Calculated properties

CdTe / HSE06+D3 / static dielectric constant ε0 9.5 [experimental value: static permittivity 10.4 (single crystal, 293 K, polished on pitch, infrared reflectivity)]